First-principles data

Calculations on Se on the Cd site in ordered CdTe<sub>0.25</sub>Se<sub>0.75</sub> (space group P-43m, no. 215) with r2SCAN+rVV10 with HSE06 band edges (remark: further charges may be stable) yield a unpaired electrons (charge +2) of 0.00, a unpaired electrons (charge +1) of 1, a unpaired electrons (charge 0) of 0.00 and a unpaired electrons (charge -2) of 0.00.
Calculations on YScZn<sub>2</sub>Sn<sub>2</sub> (space group P6<sub>3</sub>/mmc, no. 194) with PBEsol with spin–orbit coupling yield a plasma energy of 2.7 eV, a root mean square Fermi speed of 0.56 ×10⁶ m/s, a states of both spins at Fermi level of 0.18 per eV per atom, an electron phonon coupling lambda of 0.12, a transport electron phonon coupling of 0.13 and a phonon energy below which half of the transport coupling lies of 17 meV.